crystal  symmetry  theory  conventional cell volume [Å³]  number of formula units Z  volume per atom [Å³]
MoP  I41md  r2SCAN  115.6  4  14.45